Computed values

K2Cd3SnAs4 [Cm] was studied in r2SCAN+rVV10, where its formation energy per atom equals -0.41 eV per atom.
the Ti-Mn-Al compound TiMnAl2 [P4/mmm, no. 123] was studied in HSE (remark: doubtful: it includes the strain energy of another functional's geometry), where its formation energy per atom equals -0.30 eV per atom.
Within r²SCAN, Ni5SnSi [P4/mmm] is found to have a formation energy per atom of -0.27 eV per atom.
Within r2SCAN+U, Ba3Sr5Cu5Co3O24 [P1, no. 1] is found to have a formation energy per atom of -1.68 eV per atom.
the Ba-Sn compound BaSn5 [P6/mmm, no. 191] was studied in MS2, where its formation energy per atom equals -0.35 eV per atom.
the Ba-Au-Zn compound BaAu2Zn6 [P4/mmm, no. 123] was studied in r²SCAN, where its formation energy per atom equals -0.27 eV per atom.
Ba3SrAg4Se6 [Cm] was studied in r2SCAN+D3(BJ)-ATM (remark: doubtful: it includes the strain energy of another functional's geometry), where its formation energy per atom equals -1.41 eV per atom.
ordered HgS0.4Te0.6 [R3m, no. 160] was studied in r2SCAN+D3(BJ), where its formation energy per atom equals -0.17 eV per atom.
TlIrP2S7 [C2, no. 5] was studied in r²SCAN, where its formation energy per atom equals -0.39 eV per atom.
Within r²SCAN, LaSbO4 [C2/c, no. 15] is found to have a formation energy per atom of -2.54 eV per atom.
Within PET-OMat-S (machine-learned potential), Cu2MnSiS4 [I-42m] is found to have a formation energy per atom of -0.53 eV per atom.
Within r²SCAN, the terbium magnesium germanide Tb2MgGe2 [P4/mbm, no. 127] is found to have a formation energy per atom of -0.89 eV per atom.